## P43212 Y2Ge2O7(001) on Fm-3m PbSe(100)
r2SCAN+rVV10 results
shortest distance across: 2.29 Å

## orthorhombic CoB (001)/hexagonal BeO (10-10)
r2SCAN+rVV10 results
shortest distance across: 1.49 Å
interface dipole: 0.95 eV

## I-42m Cu2CdSiTe4(001) on P4/nmm AgLaOS(001)
r2SCAN+rVV10 results
shortest distance across: 2.21 Å

## I41md NbAs(001) on Fm-3m ZrB12(100)
r2SCAN+rVV10 results
shortest distance across: 2.11 Å

## P42/mnm IrO2(100) on R-3m RbDyO2(0001)
r2SCAN+rVV10 results
shortest distance across: 2.84 Å
interface dipole: 4.80 eV

## orthorhombic YSi (010)/cubic NaCl (110), fit 3
r2SCAN+rVV10 results
shortest distance across: 2.77 Å
interface dipole: 0.219 eV

## cubic SrTiO3 (100)/cubic MgAl2O4 (100), fit 2
r2SCAN+rVV10 results
shortest distance across: 1.85 Å

## cubic Sc4C3 (100)/monoclinic HfZrO4 (001) [ferroelectric hafnia (100)]
r2SCAN+rVV10 results
shortest distance across: 2.02 Å

## δ-Ni2Si (001)/zinc-blende ZnTe (110)
r2SCAN+rVV10 results
shortest distance across: 2.40 Å
interface dipole: 0.25 eV

## tetragonal CuAl2 (110)/tetragonal NbAs (001)
r2SCAN+rVV10 results
shortest distance across: 2.60 Å

## hexagonal MgB2 (10-10)/orthorhombic SrZrO3 (001)
r2SCAN+rVV10 results
shortest distance across: 1.39 Å
interface dipole: 0.984 eV

## body-centered tetragonal In (001)/vacancy-ordered double perovskite Cs2ZrCl6 (100)
r2SCAN+rVV10 results
shortest distance across: 3.51 Å
interface dipole: 0.550 eV